Simulation summary

| compound | symmetry | theory | remark | average altermagnetic splitting ⟨ΔE⟩ from HSE06 [eV] |
|---|---|---|---|---|
| tetragonal BiFNiO2 | P4mm | a test of r²SCAN+rVV10's magnetic order (no splitting calculated) | not an altermagnet | 0.000 |
| monoclinic Cr3MgS4 | C2/c | a study of an altermagnet's splitting in HSE06 (with r²SCAN's k-mesh correction) | from a coarse k-mesh | 0.067 |
| tetragonal AlO4V2 | I41md | HSE06 | - | 0.114 |
| monoclinic CuP2O6 (copper metaphosphate) | C2/c | a study of an altermagnet's splitting in HSE06 (with r²SCAN's k-mesh correction) | from a coarse k-mesh | 0.019 |